Calculated properties

PW91 run on rhombohedral bismuth antimonide in R3m finished: unit cell volume (hexagonal axes) = 206.6 Å³, number of atoms in the cell = 6
HSE run on LiCuGa2Se4 in I-4 finished: unit cell volume (16 atoms) = 362.8 Å³